Computed values

| formula | space group | system | theory | remark | result |
|---|---|---|---|---|---|
| tetragonal Hf4CrC5 | I4/m | double counting: fixed, bands: r2scan, kelvin: 600 | r2SCAN+DMFT at 600 K with a fixed double counting, paramagnetic | - | band gap of the paramagnetic state from DMFT 0.0 eV; maximum instantaneous local moment along a single axis (DMFT) 2.39 μ_B |
| triclinic C12H12Cl4N2Pt | P-1 | - | r2SCAN+D3(BJ) | - | enthalpy of formation -0.23 eV atom⁻¹ |
| Pm-3m LuPd(110) on R-3m RbErO2(0001) | - | - | r2SCAN+rVV10 with HSE06 band edges | this method failed a lab check: a barrier's change between two metals on one substrate; 4f levels left out | n-type Schottky barrier height 4.42 eV; p-type Schottky barrier height 0.67 eV |
| tetragonal AgZn2InSe4 | I-42m | - | HISS | - | average volume per atom 25.1 Å3/atom |
| CaZn2Si2O7·H2O | Aea2 | - | r2SCAN meta-GGA | signs depend on the cell's orientation | ionic contribution to the Pockels coefficient r13 -0.49 pm/V; ionic contribution to the Pockels coefficient r42 0.23 pm/V; ionic contribution to the Pockels coefficient r33 -0.23 pm/V; ionic contribution to the Pockels coefficient r23 -0.20 pm/V; ionic contribution to the Pockels coefficient r51 0.26 pm/V |
| orthorhombic K2PbF4 | Pbam | - | G0W0 for the filled bands (from r2SCAN, with r2SCAN's spin-orbit coupling) | - | calculated fundamental band gap from G₀W₀ 6.60 eV; calculated Eg − W(upper VB) in G0W0 5.49 eV; upper VB width Wv (G0W0) 1.11 eV; calculated excess of Eg over the outer-core-to-VBM energy separation at the G0W0 level -6.26 eV; depth of the highest-lying core band below the valence-band maximum from one-shot GW 12.86 eV; width of the forbidden region directly above the outer core band 6.12 eV |
| tetragonal LiIn3P2Te2 | P-4m2 | - | WC | - | mh* (harmonic average over directions) 0.236 mₑ |
| orthorhombic YNiIn2 | Cmcm | - | r2SCAN meta-GGA | - | Fermi-level DOS projected onto Y 4d orbitals (per eV per Y atom) 0.67; Fermi-level DOS projected onto Ni 3d orbitals (per eV per Ni atom) 0.31; Fermi-level DOS projected onto In 5s orbitals (per eV per In atom) 0.024; Fermi-level DOS projected onto In 5p orbitals (per eV per In atom) 0.26 |
| tetragonal ordered InP0.5As0.5 | I-42d | - | DFT-LDA | - | enthalpy of formation -0.22 eV atom⁻¹ |
| tetragonal YPt2Ge2 | P4/nmm | at 12 GPa | r2SCAN meta-GGA | - | average DOS within approximately ±0.2 eV of the Fermi level 0.477 states/eV per atom |
| monoclinic Mg2Pd4Ag3 | C2/m | - | r2SCAN meta-GGA | - | C11 179 GPa; C12 109 GPa; C13 81.3 GPa; C22 154 GPa; C23 100 GPa; C33 178 GPa |
| SnIrO4 | Pmmm | - | r2SCAN+rVV10 | the magnetic order is undecided | net magnetization 0.01 μB/atom |
| CsNbOCl4 | C2 | - | r2SCAN+rVV10 | - | me* at 10° from the ab-plane normal 1.9 mₑ; me*[010] 5.5 mₑ; electron m* at 10° relative to the a axis 19 mₑ |
| trigonal AlSiP | P3m1 | - | r2SCAN + spin-orbit coupling | - | intrinsic Seebeck coefficient at 600 K with DOS scattering -412 μV K⁻¹; intrinsic Seebeck coefficient at 900 K with DOS scattering -292 μV K⁻¹ |
| CaAcCr2O8 | I-4m2 | - | r2SCAN+U shifted to the HSE06 gap | - | static index of refraction (electronic only) 2.18; high-frequency dielectric constant 4.74; long-wavelength birefringence 0.038; birefringence Δn at 589 nm 0.902; direct absorption edge (α = 1 μm⁻¹) 1.71 eV; calculated excess of the optical onset over the energy gap 0.03 eV |
| monoclinic BaMgSiS4 | P21/m | CB electrons | r2SCAN + spin-orbit coupling | - | highest power factor normalised by the relaxation time at 300 K 16 ×10¹⁰ W/(m K² s); highest power factor normalised by the relaxation time at 600 K 30 ×10¹⁰ W/(m K² s); highest power factor normalised by the relaxation time at 900 K 41 ×10¹⁰ W/(m K² s) |
| tetragonal Mn4Cu2Ga2N | P4/mmm | - | r2SCAN meta-GGA | - | D(EF) 0.37 per eV per atom |
| Sr5Sb3F | I4/mcm | 121Sb Mössbauer spectrum | r2SCAN+rVV10 | - | average Mössbauer isomer shift (IS) referenced to InSb 1.41 mm/s |
| rhombohedral Ba2LuBiO6 | R-3 | - | r2SCAN meta-GGA | - | electron effective mass 0.38 mₑ |
| tetragonal LuCo2Ge2 | I4/mmm | uniaxially strained by +1.5% along [001] | MACE-MPA-0 (machine-learned potential) | - | lowest zone-centre optic mode frequency (negative when imaginary) 50.35 cm⁻¹ |
| crystalline TcW/a-HfO2 interface | - | - | r2SCAN meta-GGA | a learned potential made the glass | Φm of the separated electrode 4.053 eV; unrelaxed work of adhesion 2.664 J/m2 |
| bixbyite indium(III) oxide | - | Zn–F defect pair (Zn_{In}–F_{i}) | PBE0 | Zn_In–F_i(+1) can rearrange into a lower defect; Zn_In–F_i(0) can rearrange into a lower defect; the host may rearrange around Zn_In–F_i(0); Zn_In–F_i can rearrange into a lower defect | ε(1+/0) − Ev 0.74 eV |
| cubic Ti2MoPd | Fm-3m | - | r2SCAN meta-GGA | - | enthalpy of formation -0.40 eV atom⁻¹ |
| K2NiF4-type Ba2ZrS4 | - | free holes | HSE06 + spin-orbit coupling | - | S (900 K, doping 1e+18 cm⁻³) 755 μV K⁻¹; S (900 K, doping 1e+19 cm⁻³) 572 μV K⁻¹; S (900 K, doping 1e+20 cm⁻³) 376 μV K⁻¹; S (900 K, doping 1e+21 cm⁻³) 194 μV K⁻¹ |